Calculated properties

Q: What does r2SCAN+rVV10 give for Zn3PoBr4 (space group P1)?
A: The volume of the unit cell (Z = 1) is 238.0 Å³.

Q: What does DFT-PBEsol give for BiSc2GaN4 (space group C2/m)?
A: The volume of the unit cell is 195.5 Å³ and the number of atoms in the cell is 16.

Q: What does DFT-PBEsol give for Zr3S (space group P6322)?
A: The volume of the unit cell is 169.1 Å³ and the number of formula units Z is 2.

Task: estimate the SevenNet-0+D3(BJ) (machine-learned potential) result for Cs2AsF5 (space group I4mm).
Answer: volume of the unit cell 377.3 Å³ and number of formula units Z 2